DFT results

formula & space group & theory & result \\
\hline
TiV₄Mo & P2₁/m & r²SCAN & EFG V_zz (Ti) -2.48 ×10²¹ V/m²; EFG asymmetry parameter η at the Ti site 0.11; size of the Ti NMR quadrupolar coupling C_Q 14.8 MHz; highest pure quadrupole resonance frequency of titanium 3.17 MHz; EFG V_zz (Mo) -2.02 ×10²¹ V/m²; EFG asymmetry parameter η at the Mo site 0.68 \\
SrAg₂GaF₈ & P2/m & r²SCAN & EFG V_zz (Ag) -9.45 ×10²¹ V/m²; EFG asymmetry parameter η at the Ag site 0.60; EFG V_zz (Sr) 8.13 ×10²¹ V/m²; EFG asymmetry parameter η at the Sr site 0.62; size of the Sr NMR quadrupolar coupling C_Q 60.0 MHz; highest pure quadrupole resonance frequency of strontium 9.68 MHz \\
Y₃In₃Al₂ & Cmcm & r²SCAN & EFG V_zz (Al) 1.16 ×10²¹ V/m²; EFG asymmetry parameter η at the Al site 0.14; size of the Al NMR quadrupolar coupling C_Q 4.11 MHz; highest pure quadrupole resonance frequency of aluminum 1.23 MHz \\
MgMn2O(PO4)2 & Pnma & r2SCAN+U & EFG V_zz (Mg) 0.75 ×10²¹ V/m²; EFG asymmetry parameter η at the Mg site 0.07; size of the Mg NMR quadrupolar coupling C_Q 3.62 MHz; highest pure quadrupole resonance frequency of magnesium 1.08 MHz \\
BaAg2Zn2 & P-1 & r²SCAN & EFG V_zz (Ba) -2.01 ×10²¹ V/m²; EFG asymmetry parameter η at the Ba site 0.07; size of the Ba NMR quadrupolar coupling C_Q 11.5 MHz; highest pure quadrupole resonance frequency of barium 5.74 MHz \\
Cs2TeI6 & Fm-3m & r2SCAN+rVV10 & EFG V_zz (Cs) 0.00 ×10²¹ V/m²; EFG V_zz (Te) 0.00 ×10²¹ V/m²; EFG V_zz (I) 60.3 ×10²¹ V/m²; EFG asymmetry parameter η at the I site 0.00; size of the I NMR quadrupolar coupling C_Q 1003 MHz; highest pure quadrupole resonance frequency of iodine 301 MHz \\
NbH & Cccm & r²SCAN & EFG V_zz (Nb) 2.87 ×10²¹ V/m²; EFG asymmetry parameter η at the Nb site 0.36; size of the Nb NMR quadrupolar coupling C_Q 22.2 MHz; highest pure quadrupole resonance frequency of niobium 3.66 MHz; EFG V_zz (H) -0.41 ×10²¹ V/m²; EFG asymmetry parameter η at the H site 0.17 \\
In5Te & Cmmm & r²SCAN & EFG V_zz (Te) -10.3 ×10²¹ V/m²; EFG asymmetry parameter η at the Te site 0.85 \\